Calculated properties

With r2SCAN, we obtain for a Li3KS2(01-11) slab (P-3m1) (remark: may be polar) a surface energy of 0.67 J/m².
With r2SCAN, we obtain for a SnBe9Cu2Te12(100) slab (P-42m) a surface energy of 0.87 J/m².
With r2SCAN, we obtain for a Ni3La3Si7(113) slab (Amm2) (no spin) a surface energy of 1.28 J/m².
Calculations on the (0001) surface of Hf6FeGa2 (P-62m) (ending in half a plane of Hf3Fe over Hf3Ga2) with r2SCAN yield a surface energy of 2.10 J/m².
With r2SCAN+D3(BJ), we obtain for an AlCuSe2(101) slab (P4_2/m) (16.7 Å film) a surface energy of 0.53 J/m².
As measured, TiO2 (rutile, P42/mnm) has a mean surface energy of 2.2 J/m² (calorimetry). Calculations on a TiO2(001) slab (Cm) with r2SCAN yield a surface energy of 0.38 J/m².
With rMS-RPBEl, we obtain for a Pt2CoFe2Mn(110) slab (P4mm) (7.4 Å film) (remark: doubtful: it includes the strain energy of another functional's geometry) a surface energy of 2.11 J/m².
With r2SCAN, we obtain for a Co2TbSi2(101) slab (I4/mmm) (top layer Si, then Co) a surface energy of 2.30 J/m².
Calculations on a Cu2PS4(101) slab (I-4) with r2SCAN yield a surface energy of 0.45 J/m².
Calculations on a ZrAgCsTe2S(11-1) slab (P2_1/m) with r2SCAN+rVV10 yield a surface energy of 0.44 J/m².
With r2SCAN+U, we obtain for a TiHfPtO6(2-1-12) slab (P312) a surface energy of 1.59 J/m².
With r2SCAN+U, we obtain for a VTiO3(10-11) slab (R-3) (top layer O, then V) a surface energy of 1.69 J/m².
Calculations on the (01-12) surface of Li3AlH6 (R-3) (ending in LiH2 over Li) with r2SCAN yield a surface energy of 0.47 J/m².
Calculations on a Bi8Te3(01-15) slab (R-3m) with r2SCAN+D4 yield a surface energy of 0.45 J/m².
With LDA, we obtain for an AuRhMg2(110) slab (Fm-3m) (8.9 Å film) (remark: doubtful: it includes the strain energy of another functional's geometry) a surface energy of 1.38 J/m².
Calculations on the (100) surface of LiNi2O4 (Fd-3m) with r2SCAN (remark: perhaps lowered by a distortion) yield a surface energy of 0.95 J/m².